DFT results

| Compound | Space group | Theory | Result |
|---|---|---|---|
| Na2Li2IrO4 | C2/m | HSE06 hybrid DFT | maximum absolute local magnetic moment on Ir (atomic-sphere integration) 0.52 μ_B |
| WMo2Cl12 | P-31m | r2SCAN + SOC | magnetic anisotropy energy density 0.058 MJ/m³; anisotropy energy E_ani 0.068 meV per magnetic atom |